Calculated properties

- FeCo (110) deposited on CaF2 (110): r²SCAN+rVV10 (remark: this method failed a lab check: work of separation) work of interfacial separation 0.88 J/m2
- β-magnesium molybdate, manganese on the molybdenum site (Mn_Mo) (site 2 of 2), 1 in 4: DFT-PBEsol substitutional energy 3.2 eV
- barium metaniobate (BaNb2O6) (#55), interstitial oxygen (O_i): DFT-HSE06 ε(2+/0) − E_v 1.30 eV, E_c − ε(2+/0) 2.78 eV, ε(0/2-) − E_v 2.21 eV, E_c − ε(0/2-) 1.87 eV
- ZrAuAl2 (#123), neutral vacancy on the aluminum sublattice (V_Al), 32-atom cell: DFT-HSE06 electronic density of states near the Fermi level (within about 0.4 eV) 0.365 states/eV per atom
- Cs3BaCd2Cl9 (#164): r²SCAN+rVV10 electron density-of-states effective mass 0.42 m0, effective density of states in the conduction band at 300 K 6.8e+18 cm⁻³, spacing of the two lowest CBs 2.03 eV, hole effective mass 1.1 m0, DOS effective mass m*_DOS (holes) 6.1 m0, effective valence band density of states (300 K) 3.7e+20 cm⁻³
- LuZn3Hf3F21 (C2/c): r²SCAN, of the electrons alone, at long wavelengths index of refraction (n) 1.434, Δn 0.007
- NiRhAsO6 (#163): r²SCAN+U g(E_F) 0.13 per eV per atom
- ZnRuO4 (#13): DFT-r2SCAN formation energy relative to the convex hull 45 meV per atom, cohesive energy 4.31 eV/atom, D_calc 6.01 g/cm³